trigonal LaO6RuSb [P312]; vdW-DF2; largest local magnetic moment (spin contribution) 1.449 μB